Computed values

crystal, symmetry, functional, remark, result
LiRu4RhPd2, P-3m1, r2SCAN meta-GGA, -, volume of the conventional unit cell (16 atoms) 219.8 Å³; volume per atom 13.74 Å³
Cd3SeTe2, C222, DFT (PBEsol), doubtful, volume of the conventional unit cell (12 atoms) 339.2 Å³
BaHgGe2O6, P-31m, r2SCAN meta-GGA, -, volume of the conventional unit cell (10 atoms) 146.5 Å³; volume per atom 14.65 Å³
HfTaBi, P4/nmm, r2SCAN meta-GGA, -, volume of the conventional unit cell (6 atoms) 146.4 Å³
Hf3Si, Cmcm, BEEF-vdW, -, volume of the conventional unit cell (Z = 4) 310.5 Å³; volume per atom 19.41 Å³
Sr2SnI6, C2/m, rVV10, -, volume of the conventional unit cell 791.4 Å³; number of atoms in the cell 18; volume per atom 43.97 Å³
Y2ZrRh3, P-3m1, PET-OMat-S (machine-learned potential), -, volume of the conventional unit cell (6 atoms) 116.5 Å³
AlSbO3S, P-1, r²SCAN+rVV10, -, volume of the conventional unit cell (Z = 12) 1163 Å³; volume per atom 16.15 Å³
Ag2SrCaMg2Si2N6, C2, DFT (PBEsol), -, volume of the conventional unit cell 354.3 Å³; number of formula units Z 2; volume per atom 12.66 Å³
NaSrIn3P4, P-43m, DFT (PBEsol), -, volume of the conventional unit cell (9 atoms) 245.2 Å³; volume per atom 27.24 Å³
cubic BTO, Pm-3m, r2SCAN meta-GGA, -, volume of the conventional unit cell (5 atoms) 63.90 Å³; volume per atom 12.78 Å³
RuBiO4, P2_1/c, MACE-MPA-0 (machine-learned potential), -, volume of the conventional unit cell 312.0 Å³; number of atoms in the cell 24
Ba2TiReO6, P4/mmm, r2SCAN meta-GGA, -, volume of the conventional unit cell (Z = 1) 129.3 Å³
Nb2Co3Ag, Ama2, PET-OMat-S (machine-learned potential), -, volume of the conventional unit cell (Z = 4) 340.9 Å³
Rb2ZnO2, Ibam, DFT (PBEsol), -, volume of the conventional unit cell (20 atoms) 370.3 Å³
Co2NiGaGe2, Cmmm, DFT (PBEsol), -, volume of the conventional unit cell (12 atoms) 161.9 Å³
LaPd8Bi2, Immm, r2SCAN meta-GGA, -, volume of the conventional unit cell (22 atoms) 415.6 Å³
GeSi3O8, P2/m, PET-OMat-S (machine-learned potential), -, volume of the conventional unit cell 101.4 Å³; number of formula units Z 1
CuMn5Cl12, C2/m, r²SCAN+U+rVV10, -, volume of the conventional unit cell (Z = 2) 808.9 Å³; volume per atom 22.47 Å³
La2Pd4AgAs3, P-4m2, r2SCAN meta-GGA, -, volume of the conventional unit cell (Z = 1) 198.7 Å³; volume per atom 19.87 Å³
Mg3ZnNi2In3, P-62m, HSE06 hybrid DFT, -, volume of the conventional unit cell (9 atoms) 158.2 Å³
Sn3HgMg4S6Te2, I4mm, PET-OMat-S (machine-learned potential), -, volume of the conventional unit cell (Z = 2) 805.4 Å³
NaCl-type cadmium selenide, -, MS-B86bl, -, volume of the conventional unit cell (Z = 4) 186.6 Å³
RbK3In2Cl6, C2/m, r²SCAN+rVV10, -, volume of the conventional unit cell 757.4 Å³; number of formula units Z 2; volume per atom 31.56 Å³
IrPtSnSiSb, P2_1, r²SCAN+rVV10, -, volume of the conventional unit cell (80 atoms) 1542 Å³
Ruddlesden–Popper Sr3V2O7, -, r2SCAN meta-GGA, -, volume of the conventional unit cell (Z = 2) 297.4 Å³
Ba4Sb2N, I4/mmm, r²SCAN+rVV10, -, volume of the conventional unit cell (14 atoms) 508.3 Å³
NdGa3, Pm-3m, PET-OMat-S (machine-learned potential), -, volume of the conventional unit cell 85.49 Å³; number of formula units Z 1
AgSn2, P6/mmm, DFT (PBEsol), -, volume of the conventional unit cell (Z = 1) 70.02 Å³
Zr6Co3RuSn6, P-6, PET-OMat-S (machine-learned potential), -, volume of the conventional unit cell (16 atoms) 313.8 Å³
Zr2ZnIn, P4/mmm, r2SCAN meta-GGA, -, volume of the conventional unit cell (Z = 1) 80.40 Å³
BaHfZrOs3PtAl2, Pmmn, DFT (PBEsol), -, volume of the conventional unit cell (Z = 2) 343.6 Å³